Simulation summary

Task: estimate the r2SCAN+rVV10 result for LaScSb (P4/nmm).
Answer: energy above hull 7 meV/atom, cohesive energy 4.78 eV/atom, states at Fermi level 0.56 per eV per atom, unenhanced Sommerfeld coefficient 3.96 mJ/(mol K²), density 5.96 g/cm³ and formation energy with spin-orbit coupling -1.037 eV/atom

Q: What does r2SCAN meta-GGA give for Y2Cu3AgGa4 (P-4m2)?
A: The energy above hull is 27 meV/atom, the cohesive energy is 3.87 eV/atom, the states at Fermi level is 0.44 per eV per atom, the unenhanced Sommerfeld coefficient is 10.3 mJ/(mol K²) and the density is 7.19 g/cm³.

Task: estimate the r2SCAN+rVV10 result for HgSbAs (P3m1).
Answer: energy above hull 59 meV/atom, cohesive energy 2.15 eV/atom, states at Fermi level 0.27 per eV per atom, unenhanced Sommerfeld coefficient 1.92 mJ/(mol K²), density 8.56 g/cm³ and formation energy with spin-orbit coupling 0.055 eV/atom

Task: estimate the r2SCAN meta-GGA result for CePt5Sb (P-1).
Answer: energy above hull 0.0 meV/atom, cohesive energy 5.76 eV/atom, states at Fermi level 0.57 per eV per atom, unenhanced Sommerfeld coefficient 9.38 mJ/(mol K²), density 15.81 g/cm³ and formation energy with spin-orbit coupling -0.734 eV/atom

Task: estimate the r2SCAN+rVV10 result for Y6Si2SbTe3 (C2/m).
Answer: energy above hull 4 meV/atom, cohesive energy 5.24 eV/atom, states at Fermi level 0.20 per eV per atom, unenhanced Sommerfeld coefficient 5.6 mJ/(mol K²), density 5.41 g/cm³ and formation energy with spin-orbit coupling -1.401 eV/atom

Q: What does r2SCAN meta-GGA give for V5Cr5P6 (Amm2)?
A: The energy above hull is 94 meV/atom, the cohesive energy is 4.41 eV/atom, the states at Fermi level is 0.63 per eV per atom, the unenhanced Sommerfeld coefficient is 23.7 mJ/(mol K²) and the density is 6.05 g/cm³.

Task: estimate the r2SCAN meta-GGA result for MgPd2In (Cmcm).
Answer: energy above hull 13 meV/atom, cohesive energy 3.77 eV/atom, states at Fermi level 0.35 per eV per atom, unenhanced Sommerfeld coefficient 3.32 mJ/(mol K²) and density 8.80 g/cm³

Task: estimate the r2SCAN+rVV10 result for Na3InPu3Se8 (R-3m).
Answer: energy above hull 38 meV/atom, cohesive energy 4.09 eV/atom, states at Fermi level 0.57 per eV per atom, unenhanced Sommerfeld coefficient 20.2 mJ/(mol K²), density 6.33 g/cm³ and formation energy with spin-orbit coupling -1.500 eV/atom

Task: estimate the r2SCAN meta-GGA result for BaAu4Sn (Cmcm).
Answer: energy above hull 88 meV/atom, cohesive energy 3.59 eV/atom, states at Fermi level 0.20 per eV per atom, unenhanced Sommerfeld coefficient 2.88 mJ/(mol K²), density 11.35 g/cm³ and formation energy with spin-orbit coupling -0.405 eV/atom

Task: estimate the r2SCAN meta-GGA result for ScAg4In (F-43m).
Answer: energy above hull 88 meV/atom, cohesive energy 3.12 eV/atom, states at Fermi level 0.11 per eV per atom, unenhanced Sommerfeld coefficient 1.56 mJ/(mol K²) and density 8.54 g/cm³

Task: estimate the r2SCAN meta-GGA result for YIr2Ga3 (Cmcm).
Answer: energy above hull 62 meV/atom, cohesive energy 5.20 eV/atom, states at Fermi level 0.33 per eV per atom, unenhanced Sommerfeld coefficient 4.74 mJ/(mol K²), density 10.93 g/cm³ and formation energy with spin-orbit coupling -0.703 eV/atom

Q: What does r2SCAN meta-GGA give for Mg4NiCu2 (R-3m)?
A: The energy above hull is 83 meV/atom, the cohesive energy is 2.79 eV/atom, the states at Fermi level is 0.40 per eV per atom, the unenhanced Sommerfeld coefficient is 6.51 mJ/(mol K²) and the density is 4.05 g/cm³.

Q: What does r2SCAN meta-GGA give for La5CoSn (P4/mmm)?
A: The energy above hull is 74 meV/atom, the cohesive energy is 4.23 eV/atom, the states at Fermi level is 0.87 per eV per atom, the unenhanced Sommerfeld coefficient is 14.42 mJ/(mol K²), the density is 6.86 g/cm³ and the formation energy with spin-orbit coupling is -0.282 eV/atom.

Q: What does r2SCAN meta-GGA give for Ta2Cr4Al3C3 (C2/c)?
A: The energy above hull is 42 meV/atom, the cohesive energy is 5.60 eV/atom, the states at Fermi level is 0.27 per eV per atom, the unenhanced Sommerfeld coefficient is 7.8 mJ/(mol K²), the density is 7.97 g/cm³ and the formation energy with spin-orbit coupling is -0.304 eV/atom.

Task: estimate the r2SCAN+U result for AgCu3Ni4O12 (Im-3).
Answer: energy above hull 96 meV/atom, states at Fermi level 0.63 per eV per atom, unenhanced Sommerfeld coefficient 29.8 mJ/(mol K²) and density 6.49 g/cm³

Task: estimate the r2SCAN+rVV10 result for Sr2MnGeSe5 (Cmc2_1).
Answer: energy above hull 41 meV/atom, cohesive energy 4.11 eV/atom, states at Fermi level 0.10 per eV per atom, unenhanced Sommerfeld coefficient 2.07 mJ/(mol K²) and density 5.00 g/cm³

Q: What does r2SCAN+rVV10 give for Ag3BO3 (P6_3/mmc)?
A: The energy above hull is 93 meV/atom, the cohesive energy is 4.43 eV/atom, the states at Fermi level is 0.09 per eV per atom, the unenhanced Sommerfeld coefficient is 1.47 mJ/(mol K²) and the density is 6.68 g/cm³.

Task: estimate the r2SCAN meta-GGA result for ScCu2Zn (Fm-3m).
Answer: energy above hull 26 meV/atom, cohesive energy 3.58 eV/atom, states at Fermi level 0.57 per eV per atom, unenhanced Sommerfeld coefficient 5.36 mJ/(mol K²) and density 6.85 g/cm³

Q: What does r2SCAN meta-GGA give for Hf5Fe4Ru (P4/mmm)?
A: The energy above hull is 52 meV/atom, the cohesive energy is 5.95 eV/atom, the states at Fermi level is 0.26 per eV per atom, the unenhanced Sommerfeld coefficient is 6.2 mJ/(mol K²), the density is 12.84 g/cm³ and the formation energy with spin-orbit coupling is -0.287 eV/atom.

Q: What does r2SCAN meta-GGA give for Ir2Zn2B (P4/mbm)?
A: The energy above hull is 22 meV/atom, the cohesive energy is 4.99 eV/atom, the states at Fermi level is 0.39 per eV per atom, the unenhanced Sommerfeld coefficient is 4.60 mJ/(mol K²), the density is 13.13 g/cm³ and the formation energy with spin-orbit coupling is -0.295 eV/atom.

Q: What does r2SCAN meta-GGA give for Y2CoGa8 (P4/mmm)?
A: The energy above hull is 21 meV/atom, the cohesive energy is 3.72 eV/atom, the states at Fermi level is 0.33 per eV per atom, the unenhanced Sommerfeld coefficient is 8.5 mJ/(mol K²) and the density is 6.77 g/cm³.

Q: What does r2SCAN meta-GGA give for Ti4AuGeN2 (P-6m2)?
A: The energy above hull is 53 meV/atom, the cohesive energy is 5.71 eV/atom, the states at Fermi level is 0.43 per eV per atom, the unenhanced Sommerfeld coefficient is 8.00 mJ/(mol K²), the density is 7.79 g/cm³ and the formation energy with spin-orbit coupling is -1.271 eV/atom.

Q: What does r2SCAN meta-GGA give for Pd6Cu5Ge (Immm)?
A: The energy above hull is 0.0 meV/atom, the cohesive energy is 4.25 eV/atom, the states at Fermi level is 0.23 per eV per atom, the unenhanced Sommerfeld coefficient is 6.5 mJ/(mol K²) and the density is 10.64 g/cm³.

Task: estimate the r2SCAN meta-GGA result for hcp Mg (P63/mmc).
Answer: energy above hull 0.0 meV/atom, cohesive energy 1.71 eV/atom, states at Fermi level 0.37 per eV per atom, unenhanced Sommerfeld coefficient 0.86 mJ/(mol K²) and density 1.79 g/cm³
When it is measured, the cohesive energy is 1.53 eV per atom, the Sommerfeld coefficient is 1.35 mJ/(mol K²) (low-temperature specific heat) and the density is 1.74 g/cm³ (hex).

Q: What does r2SCAN meta-GGA give for MnRhAu2 (I-4m2)?
A: The energy above hull is 43 meV/atom, the cohesive energy is 4.07 eV/atom, the states at Fermi level is 0.58 per eV per atom, the unenhanced Sommerfeld coefficient is 5.48 mJ/(mol K²), the density is 14.49 g/cm³ and the formation energy with spin-orbit coupling is -0.212 eV/atom.

Task: estimate the r2SCAN meta-GGA result for Li2TiV2S6 (C2/m).
Answer: energy above hull 1 meV/atom, cohesive energy 4.58 eV/atom, states at Fermi level 0.14 per eV per atom, unenhanced Sommerfeld coefficient 3.7 mJ/(mol K²) and density 3.13 g/cm³

Q: What does r2SCAN meta-GGA give for Ni4CuSb (C2/m)?
A: The energy above hull is 81 meV/atom, the cohesive energy is 4.18 eV/atom, the states at Fermi level is 0.63 per eV per atom, the unenhanced Sommerfeld coefficient is 8.88 mJ/(mol K²), the density is 9.65 g/cm³ and the formation energy with spin-orbit coupling is -0.002 eV/atom.

Q: What does r2SCAN meta-GGA give for Ag2MgTeSe4 (Imma)?
A: The energy above hull is 45 meV/atom, the cohesive energy is 2.86 eV/atom, the states at Fermi level is 0.15 per eV per atom, the unenhanced Sommerfeld coefficient is 2.72 mJ/(mol K²), the density is 6.33 g/cm³ and the formation energy with spin-orbit coupling is -0.380 eV/atom.

Q: What does r2SCAN meta-GGA give for V12WSn3 (Pmmm)?
A: The energy above hull is 32 meV/atom, the cohesive energy is 4.70 eV/atom, the states at Fermi level is 1.04 per eV per atom, the unenhanced Sommerfeld coefficient is 39.2 mJ/(mol K²), the density is 8.04 g/cm³ and the formation energy with spin-orbit coupling is -0.089 eV/atom.

Q: What does r2SCAN meta-GGA give for ScZrCS (P6_3mc)?
A: The energy above hull is 33 meV/atom, the cohesive energy is 6.61 eV/atom, the states at Fermi level is 0.39 per eV per atom, the unenhanced Sommerfeld coefficient is 3.72 mJ/(mol K²) and the density is 4.86 g/cm³.

Task: estimate the r2SCAN meta-GGA result for NiMo6Te8 (P1).
Answer: energy above hull 0.0 meV/atom, cohesive energy 4.06 eV/atom, states at Fermi level 0.23 per eV per atom, unenhanced Sommerfeld coefficient 8.2 mJ/(mol K²), density 7.42 g/cm³ and formation energy with spin-orbit coupling -0.279 eV/atom

Q: What does r2SCAN meta-GGA give for Ag7Zn5In (Imm2)?
A: The energy above hull is 41 meV/atom, the cohesive energy is 2.31 eV/atom, the states at Fermi level is 0.26 per eV per atom, the unenhanced Sommerfeld coefficient is 7.9 mJ/(mol K²) and the density is 9.11 g/cm³.